Calculated properties

Compound	Space group	Functional	Result
TlAuZrSe3	P21/m	r2SCAN+rVV10	average QTAIM charge of Tl 0.61 e; average QTAIM charge of Au -0.14 e; average QTAIM charge of Zr 2.01 e; average QTAIM charge of Se -0.83 e
Rb5UF9	Cmc21	r2SCAN+U	average QTAIM charge of Rb 0.90 e; average QTAIM charge of U 2.87 e; average QTAIM charge of F -0.82 e
AgInF4	P21/c	r2SCAN meta-GGA	average QTAIM charge of Ag 0.82 e; average QTAIM charge of In 2.20 e; average QTAIM charge of F -0.76 e
BaAgInSn2	I4mm	r2SCAN meta-GGA	average QTAIM charge of Ba 1.28 e; average QTAIM charge of Ag -0.55 e; average QTAIM charge of In -0.16 e; average QTAIM charge of Sn -0.29 e
HfZrRhIr	F-43m	r2SCAN meta-GGA	average QTAIM charge of Hf 1.68 e; average QTAIM charge of Zr 1.68 e; average QTAIM charge of Rh -1.32 e; average QTAIM charge of Ir -2.04 e
ZnIn2Po4	I-4	r2SCAN+rVV10	average QTAIM charge of Zn 0.43 e; average QTAIM charge of In 0.62 e; average QTAIM charge of Po -0.42 e
YAg2BiSe4	P2/m	r2SCAN meta-GGA	average QTAIM charge of Ag 0.43 e; average QTAIM charge of Y 1.97 e; average QTAIM charge of Bi 1.14 e; average QTAIM charge of Se -0.99 e
Nb6AlSn	Amm2	r2SCAN meta-GGA	average QTAIM charge of Nb 0.20 e; average QTAIM charge of Al -0.19 e; average QTAIM charge of Sn -0.98 e
TiTe	P63/mmc	r2SCAN meta-GGA	average QTAIM charge of Ti 1.25 e; average QTAIM charge of Te -1.25 e
Ca8MgPd2	C2/m	r2SCAN meta-GGA	average QTAIM charge of Ca 1.10 e; average QTAIM charge of Mg -2.44 e; average QTAIM charge of Pd -3.17 e
Rb2Cd2Te2Se	C2/m	r2SCAN+rVV10	average QTAIM charge of Rb 0.80 e; average QTAIM charge of Cd 0.64 e; average QTAIM charge of Te -0.88 e; average QTAIM charge of Se -1.13 e
Sr4IrPd	C2/c	r2SCAN meta-GGA	average QTAIM charge of Sr 1.09 e; average QTAIM charge of Ir -2.15 e; average QTAIM charge of Pd -2.20 e
Ni3TeO6	R3	r2SCAN+U	average QTAIM charge of Ni 1.36 e; average QTAIM charge of Te 3.36 e; average QTAIM charge of O -1.24 e
La2PtZn3Al4	P-4m2	r2SCAN meta-GGA	average QTAIM charge of La 1.47 e; average QTAIM charge of Pt -2.59 e; average QTAIM charge of Zn -1.31 e; average QTAIM charge of Al 0.90 e
KCeSiSe4	P21	r2SCAN+rVV10	average QTAIM charge of K 0.84 e; average QTAIM charge of Ce 1.83 e; average QTAIM charge of Si 2.25 e; average QTAIM charge of Se -1.23 e
CrP3O9	P-6c2	r2SCAN+U	average QTAIM charge of Cr 2.05 e; average QTAIM charge of P 3.90 e; average QTAIM charge of O -1.53 e
Mo2Fe3Co	P63/mmc	r2SCAN meta-GGA	average QTAIM charge of Mo 0.35 e; average QTAIM charge of Fe -0.09 e; average QTAIM charge of Co -0.43 e
NbSb2	I4/mcm	r2SCAN meta-GGA	average QTAIM charge of Nb 0.82 e; average QTAIM charge of Sb -0.41 e
YSc2RhGa3Ge2	Amm2	r2SCAN meta-GGA	average QTAIM charge of Y 1.60 e; average QTAIM charge of Sc 1.53 e; average QTAIM charge of Rh -1.39 e; average QTAIM charge of Ga -0.06 e; average QTAIM charge of Ge -1.53 e
NbMnNiIr	Pmmm	r2SCAN meta-GGA	average QTAIM charge of Nb 1.23 e; average QTAIM charge of Mn 0.49 e; average QTAIM charge of Ni -0.37 e; average QTAIM charge of Ir -1.35 e
C4H10BN3	P21/c	r2SCAN+rVV10	average QTAIM charge of C 0.59 e; average QTAIM charge of H -0.12 e; average QTAIM charge of B 1.86 e; average QTAIM charge of N -1.00 e
ScVMn4	R3m	r2SCAN meta-GGA	average QTAIM charge of Sc 1.47 e; average QTAIM charge of V 0.47 e; average QTAIM charge of Mn -0.48 e
Sc4ZrRh	C2/m	r2SCAN meta-GGA	average QTAIM charge of Sc 1.08 e; average QTAIM charge of Zr -1.58 e; average QTAIM charge of Rh -2.72 e
YCuTe2	Pnma	r2SCAN+rVV10	average QTAIM charge of Y 1.82 e; average QTAIM charge of Cu 0.17 e; average QTAIM charge of Te -0.99 e
SrTb2Se4	Pnma	r2SCAN+rVV10	average QTAIM charge of Sr 1.54 e; average QTAIM charge of Tb 1.89 e; average QTAIM charge of Se -1.33 e
LaMn2C2	I4/mmm	r2SCAN meta-GGA	average QTAIM charge of La 1.46 e; average QTAIM charge of Mn 0.78 e; average QTAIM charge of C -1.52 e
Pa6BCl15	Im-3m	r2SCAN+rVV10	average QTAIM charge of Pa 2.03 e; average QTAIM charge of B -2.06 e; average QTAIM charge of Cl -0.67 e
Au2IBr	P2/c	r2SCAN+rVV10	average QTAIM charge of Au 0.11 e; average QTAIM charge of I 0.04 e; average QTAIM charge of Br -0.26 e
Sr2GaAl2	C2/m	r2SCAN meta-GGA	average QTAIM charge of Sr 1.32 e; average QTAIM charge of Ga -1.99 e; average QTAIM charge of Al -0.32 e
Ca2CrTaO6	I4/m	r2SCAN+U	average QTAIM charge of Ca 1.62 e; average QTAIM charge of Cr 1.91 e; average QTAIM charge of Ta 2.97 e; average QTAIM charge of O -1.35 e
Nd3GaO6	Cmc21	r2SCAN meta-GGA	average QTAIM charge of Nd 2.20 e; average QTAIM charge of Ga 1.84 e; average QTAIM charge of O -1.41 e
Ti10CuSn7	P-31m	r2SCAN meta-GGA	average QTAIM charge of Ti 1.07 e; average QTAIM charge of Cu -0.96 e; average QTAIM charge of Sn -1.39 e